First-principles data

compound & symmetry & functional & result \\
\hline
Bi$_2$TeSe$_2$ & R3m, rhombohedral & optB86b-vdW & cell volume (hexagonal axes) 461.7 Å³; number of atoms in the cell 15 \\
Sn2Ge5C & P3m1 & GFN1-xTB (tight binding) & cell volume (8 atoms) 183.9 Å³ \\
CeSi & Pnma & r²SCAN & cell volume 195.6 Å³; number of formula units Z 4 \\
nickel zinc silicide NiZn$_2$Si & I4/mmm, tetragonal & HSE & cell volume (8 atoms) 102.5 Å³; volume per atom 12.82 Å³ \\
FePt6Pd & P4/mmm & GGA-PBEsol & cell volume (8 atoms) 116.6 Å³; volume per atom 14.57 Å³ \\
indium gallium aluminum arsenide InGaAlAs$_3$ & P3m1, trigonal & r²SCAN & cell volume (6 atoms) 148.0 Å³ \\
YLuAl2O6 & P4/mmm, no. 123 & r²SCAN & cell volume 98.71 Å³; number of formula units Z 1 \\
nickel zirconium selenide NiZr$_2$Se$_6$ & C2/m, monoclinic & r2SCAN+rVV10 & cell volume 419.0 Å³; number of atoms in the cell 18 \\
Ga2CS & I-42d & DFT-LDA & cell volume 247.2 Å³; number of formula units Z 4; volume per atom 15.45 Å³ \\
scandium iridium iron boride ScIrFeB$_2$ & I-4m2, tetragonal & HISS & cell volume 114.8 Å³; number of atoms in the cell 10; volume per atom 11.48 Å³ \\
Y-Pd-Zn-Al compound YPd$_4$ZnAl$_2$ & R-3m, rhombohedral & r²SCAN & cell volume (hexagonal axes, Z = 3) 399.6 Å³ \\
yttrium hafnium nitride YHf$_3$N$_3$ & P2/m, monoclinic & r²SCAN & cell volume (14 atoms) 196.1 Å³ \\
lutetium indium nitride Lu$_2$InN$_3$ & P-3m1, trigonal & TPSS & cell volume 75.37 Å³; number of atoms in the cell 6 \\
manganese disilicide (MnSi$_2$) & Fm-3m, cubic & r²SCAN & cell volume 168.8 Å³; number of formula units Z 4 \\
Sn$_2$Pb$_2$SeTe$_3$ & Cmmm, orthorhombic & CAM-B3LYP & cell volume 535.0 Å³; number of atoms in the cell 16; volume per atom 33.44 Å³ \\
Fr2NaInF6 & Fm-3m & HSE & cell volume (40 atoms) 752.2 Å³; volume per atom 18.81 Å³ \\
scandium indium oxide ScInO$_3$ & R32, rhombohedral & GGA-PBE & cell volume (hexagonal axes, 30 atoms) 377.7 Å³ \\
zinc hafnium ruthenium oxide ZnHfRuO$_6$ & Pbcn, orthorhombic & r2SCAN+rVV10 & cell volume (Z = 4) 398.2 Å³ \\
Cd$_2$SeTe & R3m, rhombohedral & r²SCAN & cell volume (hexagonal axes) 383.7 Å³; number of formula units Z 3 \\
AlIn$_7$Cu$_8$Se$_8$S$_8$ & C2, monoclinic & HSEsol & cell volume 1406 Å³; number of atoms in the cell 64; volume per atom 21.97 Å³ \\
chromium nickel silicide CrNiSi$_2$ & Pnma, orthorhombic & r²SCAN & cell volume (16 atoms) 200.2 Å³ \\
cesium thorium telluride CsTh$_2$Te$_6$ & Amm2, orthorhombic & GGA-PBE & cell volume 707.0 Å³; number of atoms in the cell 18 \\
Sn3Ge4C & P-43m & DFT-LDA & cell volume (8 atoms) 180.6 Å³ \\
potassium copper manganese selenide KCuMnSe$_2$ & Cccm, orthorhombic & r²SCAN & cell volume (Z = 4) 457.0 Å³; volume per atom 22.85 Å³ \\
Lu3AsS2 & P-3m1 & PET-OMat-S (machine-learned potential) & cell volume 124.3 Å³; number of atoms in the cell 6 \\
rutile-type silicon dioxide & - & GGA-PBEsol & cell volume 47.73 Å³; number of formula units Z 2; volume per atom 7.955 Å³ \\
B2 TaRu & Pm-3m, cubic & r2SCAN+rVV10 & cell volume 31.36 Å³; number of formula units Z 1; volume per atom 15.68 Å³ \\
zirconium monogermanide (ZrGe) & Pnma, orthorhombic & MACE-MPA-0 (machine-learned potential) & cell volume 151.3 Å³; number of formula units Z 4 \\
SnPb$_2$S$_2$Te & P-3m1, trigonal & r²SCAN & cell volume (6 atoms) 170.7 Å³; volume per atom 28.44 Å³ \\
ZrGeSb & P4/nmm, tetragonal & HSE & cell volume (Z = 2) 125.2 Å³ \\
Ba$_4$SeTe$_3$ & Pmmm, orthorhombic & r²SCAN & cell volume 337.9 Å³; number of formula units Z 1 \\
lanthanum palladium silicide LaPd$_2$Si & Pnma, orthorhombic & r²SCAN & cell volume 307.2 Å³; number of formula units Z 4; volume per atom 19.20 Å³ \\